DFT results

[r2SCAN] Ti3Rh2 (space group P4/mmm): energy above hull (E_hull) = 70 meV atom⁻¹, cohesive energy Ec = 5.64 eV atom⁻¹, DOS at the Fermi level = 0.92 per eV per atom, bare Sommerfeld coefficient = 10.80 mJ/(mol K²), ρ = 7.67 g/cc
[PBEsol+DMFT] LaRuSn (space group #129): Sommerfeld parameter γ = 6.918 mJ/(mol K²)
[r2SCAN] Ba₅(BO₃)₃F (space group #62): isochoric heat capacity CV at T = 50 K = 95 J/(mol K), isochoric heat capacity CV at T = 100 K = 198 J/(mol K), isochoric heat capacity CV at T = 200 K = 284 J/(mol K), isochoric heat capacity CV at T = 298 K = 329 J/(mol K), isochoric heat capacity CV at T = 600 K = 400 J/(mol K), isochoric heat capacity CV at T = 1000 K = 428 J/(mol K)
[r2SCAN+rVV10] amorphous Si22Ge19As7Se52 (remark: a learned potential made the glass): S_vib at room temperature = 4.31 k_B per atom, zero-point energy (ZPE) = 35.3 meV atom⁻¹